With DFT-r2SCAN, we obtain for YClF2 (Cmcm) an energy separation ΔE to the next valence band of 0.60 eV.
Calculations on C7H6N2O3 (#14) with r2SCAN+rVV10 yield an energy separation ΔE to the next valence band of 0.00 eV.
Calculations on Rb3K3HgBr8 (#166) with r2SCAN+rVV10 yield an energy separation ΔE to the next valence band of 0.00 eV.
With DFT-r2SCAN, we obtain for CsSrF3 (Pm-3m) an energy separation ΔE to the next valence band of 0.00 eV.
Calculations on RbNaCd3S4 (#8) with r2SCAN+rVV10 yield an energy separation ΔE to the next valence band of 0.23 eV.
With r2SCAN+rVV10, we obtain for ZnTlSb (#62) an energy separation ΔE to the next valence band of 0.14 eV.
Calculations on La5C2Cl9 (#2) with DFT-r2SCAN yield an energy separation ΔE to the next valence band of 0.00 eV.
With r2SCAN+rVV10, we obtain for InSnTe3 (P-31m) an energy separation ΔE to the next valence band of 0.17 eV.
With r2SCAN+rVV10, we obtain for UO2(C2O4)·3H2O (P21/c) an energy separation ΔE to the next valence band of 0.00 eV.
With r2SCAN+rVV10, we obtain for C7H9BrCuN (#15) an energy separation ΔE to the next valence band of 0.02 eV.
With DFT-r2SCAN, we obtain for NZP-type calcium titanium phosphate an energy separation ΔE to the next valence band of 0.00 eV.
With r2SCAN+rVV10, we obtain for HgIn4Br4 (#12) an energy separation ΔE to the next valence band of 0.23 eV.
With DFT-r2SCAN, we obtain for CsLiBaF4 (#63) an energy separation ΔE to the next valence band of 0.00 eV.
Calculations on Cs2Li2SrBr6 (#12) with r2SCAN+rVV10 yield an energy separation ΔE to the next valence band of 0.10 eV.
With r2SCAN+rVV10, we obtain for Li2Tl3InBr6 (#12) an energy separation ΔE to the next valence band of 0.84 eV.
Calculations on C18H12N4O4 (#2) with r2SCAN+rVV10 yield an energy separation ΔE to the next valence band of 0.05 eV.
With r2SCAN+rVV10, we obtain for Cs2ZrBr2F4 (#139) an energy separation ΔE to the next valence band of 0.00 eV.
Calculations on KTmTe2 (#166) with r2SCAN+rVV10 yield an energy separation ΔE to the next valence band of 0.00 eV.
With DFT-r2SCAN, we obtain for InNbO3 (R-3) an energy separation ΔE to the next valence band of 2.90 eV.
With r2SCAN+rVV10, we obtain for hydronium hydrogen sulfate ((H3O)HSO4) (#19) an energy separation ΔE to the next valence band of 0.00 eV.
Calculations on KAgHfCl6 (#163) with r2SCAN+rVV10 yield an energy separation ΔE to the next valence band of 0.00 eV.
Calculations on Y2MgSe4 (#62) with r2SCAN+rVV10 yield an energy separation ΔE to the next valence band of 0.01 eV.
Calculations on potassium aluminum double tungstate (KAlW2O8) (#164) with DFT-r2SCAN yield an energy separation ΔE to the next valence band of 0.03 eV.
With r2SCAN+rVV10, we obtain for hydrazine bisborane (H10B2N2) (#7) an energy separation ΔE to the next valence band of 0.08 eV.